When amorphous Si-La-O-N (cation ratio Si:La = 78:22, N/(N+O) = 0.47) is calculated with r2SCAN+rVV10 (remark: a learned potential made the glass), the phonon contribution to the entropy at 300 K is 1.76 k_B per atom and the ZPVE is 96.9 meV/atom. We ran r2SCAN on monoclinic lutetium hafnate (Lu2Hf2O7) [C2/m] and found that its entropy of lattice vibrations at 50 K is 25 J/(mol K), its entropy of lattice vibrations at 100 K is 79 J/(mol K), its entropy of lattice vibrations at 200 K is 178 J/(mol K), its entropy of lattice vibrations at 298 K is 257 J/(mol K), its entropy of lattice vibrations at 600 K is 425 J/(mol K) and its entropy of lattice vibrations at 1000 K is 559 J/(mol K). When tetragonal Ti6ZnIn [P4/mmm] is calculated with r2SCAN, the E_hull is 24 meV/atom, the atomisation energy per atom is 4.14 eV/atom, the D(EF) is 0.84 per eV per atom, the unrenormalized Sommerfeld coefficient γ0 is 15.84 mJ/(mol K²) and the theoretical density is 5.66 g/cm^3. We ran PBEsol+DMFT on Ir3Rh [P63/mmc] and found that its Sommerfeld coefficient γ is 11.696 mJ/(mol K²). When corundum-type Mg4Nb2O9 is calculated with a learned potential, harmonic, at constant volume, without any electrons' part, on a structure that the potential relaxed and DFT didn't, the MLIP harmonic CV(298 K) is 273 J/(mol K). When cubic Ti4Rh7Si6 [Im-3m] (temperature: 300) is calculated with PET-MAD, anharmonic (SCPH), at 300 K, on a structure that the potential relaxed and DFT didn't, the MLIP-based SCPH volume V at T = 300 K is 14.18 Å^3/atom and the S_vib (300 K, SCPH, MLIP) is 464 J/(mol K). When cubic Y4Rh7Ga6 [Im-3m] is calculated with r2SCAN, the E_hull is 24 meV/atom, the atomisation energy per atom is 5.10 eV/atom, the D(EF) is 0.55 per eV per atom, the unrenormalized Sommerfeld coefficient γ0 is 21.9 mJ/(mol K²) and the theoretical density is 8.45 g/cm^3. When monoclinic HfZr2Se4 [C2/m] is calculated with r2SCAN, the E_hull is 74 meV/atom, the atomisation energy per atom is 5.46 eV/atom, the D(EF) is 0.38 per eV per atom, the unrenormalized Sommerfeld coefficient γ0 is 6.23 mJ/(mol K²), the theoretical density is 7.13 g/cm^3 and the formation energy E_f calculated with spin–orbit coupling (SOC) is -1.478 eV/atom. When orthorhombic Li2CuVSe2S2 [Cmm2] is calculated with r2SCAN, harmonic, the ω_upper/ω_lower of the lowest phonon gap (r2SCAN, 1 if none) is 1.12, the zero-point energy (ZPE) calculated with r2SCAN is 43.0 meV/atom and the entropy of lattice vibrations at 298 K at the r2SCAN level is 237.6 J/(mol K). When cubic RuGaGe [F-43m] is calculated with PBEsol+DMFT, the Sommerfeld coefficient γ is 4.236 mJ/(mol K²). When orthorhombic SrCaAuN [Cmcm] is calculated with r2SCAN, the E_hull is 0.0 meV/atom, the atomisation energy per atom is 3.89 eV/atom, the D(EF) is 0.09 per eV per atom, the unrenormalized Sommerfeld coefficient γ0 is 0.84 mJ/(mol K²), the theoretical density is 6.49 g/cm^3 and the formation energy E_f calculated with spin–orbit coupling (SOC) is -0.855 eV/atom. When DyCu4Ag [F-43m] is calculated with r2SCAN, the E_hull is 0.0 meV/atom, the D(EF) is 0.55 per eV per atom, the unrenormalized Sommerfeld coefficient γ0 is 7.80 mJ/(mol K²) and the theoretical density is 9.87 g/cm^3. We ran r2SCAN+rVV10 on amorphous Hf76Al24 oxynitride with 50% N (remark: a learned potential made the glass) and found that its phonon contribution to the entropy at 300 K is 2.29 k_B per atom and its ZPVE is 72.7 meV/atom. We ran r2SCAN on orthorhombic Cu2SnSe2S [Cmc21] and found that its E_hull is 40 meV/atom, its atomisation energy per atom is 3.52 eV/atom, its D(EF) is 0.006 per eV per atom, its unrenormalized Sommerfeld coefficient γ0 is 0.078 mJ/(mol K²), its theoretical density is 5.44 g/cm^3 and its formation energy E_f calculated with spin–orbit coupling (SOC) is -0.344 eV/atom. We ran r2SCAN on MgZr2O5 [Cmcm] and found that its isochoric molar heat capacity at 50 K is 16.0 J/(mol K), its isochoric molar heat capacity at 100 K is 56.0 J/(mol K), its isochoric molar heat capacity at 200 K is 119.2 J/(mol K), its isochoric molar heat capacity at 298 K is 152.0 J/(mol K), its isochoric molar heat capacity at 600 K is 184.8 J/(mol K) and its isochoric molar heat capacity at 1000 K is 193.6 J/(mol K). We ran r2SCAN on orthorhombic MnRhPd14 [Amm2] and found that its E_hull is 32 meV/atom, its atomisation energy per atom is 4.20 eV/atom, its D(EF) is 1.06 per eV per atom, its unrenormalized Sommerfeld coefficient γ0 is 40.0 mJ/(mol K²) and its theoretical density is 11.46 g/cm^3. We ran PBEsol+DMFT on TiIrCuIn [F-43m] and found that its Sommerfeld coefficient γ is 8.600 mJ/(mol K²). When monoclinic Y7FeAl24O48 [C2] (element: Fe) is calculated with a learned potential, harmonic, at constant volume, without any electrons' part, on a structure that the potential relaxed and DFT didn't, the MLIP harmonic CV(298 K) is 1336 J/(mol K). We ran r2SCAN on γ′-TaCo3 and found that its isochoric molar heat capacity at 50 K is 18.0 J/(mol K), its isochoric molar heat capacity at 100 K is 55.2 J/(mol K), its isochoric molar heat capacity at 200 K is 84.4 J/(mol K), its isochoric molar heat capacity at 298 K is 92.4 J/(mol K), its isochoric molar heat capacity at 600 K is 98.0 J/(mol K) and its isochoric molar heat capacity at 1000 K is 99.2 J/(mol K). We ran PBEsol+DMFT on cubic NiGaAs [F-43m] and found that its Sommerfeld coefficient γ is 2.556 mJ/(mol K²). We ran r2SCAN on tetragonal PdAgAu2 [P4/mmm] and found that its E_hull is 0.0 meV/atom, its atomisation energy per atom is 3.58 eV/atom, its D(EF) is 0.28 per eV per atom, its unrenormalized Sommerfeld coefficient γ0 is 2.60 mJ/(mol K²), its theoretical density is 15.09 g/cm^3 and its formation energy E_f calculated with spin–orbit coupling (SOC) is -0.124 eV/atom. When tetragonal LaNiSb2 [P4/nmm] (under biaxial strain of +1% in the (110) plane) is calculated with PBEsol+DMFT, the Sommerfeld coefficient γ is 7.004 mJ/(mol K²). When γ′-TiCo3 (under biaxial strain of +0.75% in the (001) plane) is calculated with PBEsol+DMFT, the Sommerfeld coefficient γ is 24.144 mJ/(mol K²). We ran r2SCAN on tetragonal MgNi5Al4 [P4/mmm] and found that its E_hull is 4 meV/atom, its atomisation energy per atom is 4.51 eV/atom, its D(EF) is 0.46 per eV per atom, its unrenormalized Sommerfeld coefficient γ0 is 11.0 mJ/(mol K²) and its theoretical density is 5.82 g/cm^3.